First-principles data

Q: What does Stillinger-Weber (force field) give for Zn2Hg3Te5 [I-4m2] (remark: without LO-TO splitting)?
A: The highest zone-center phonon frequency is 258 cm-1.

Task: estimate the HSE06+D3 result for tetragonal CHN [No. 107] (external pressure of 1.5 GPa).
Answer: volume 12 Å³/atom